Computed values

| crystal | space group | theory | elastic constant C44 [GPa] | elastic constant C55 [GPa] | elastic constant C66 [GPa] |
|---|---|---|---|---|---|
| Y₂PtZn₃ | Pmm2 | DFT (r2SCAN) | 34.3 | 34.7 | 39.0 |